DFT results

crystal	theory	remark	calculated E_g excluding tail states [eV]
a-As9Ge25S52.8Te13.2	HSE06	a learned potential made the glass	2.34
a-As33Ge5S10.5Se51.5	HSE06	a learned potential made the glass	2.325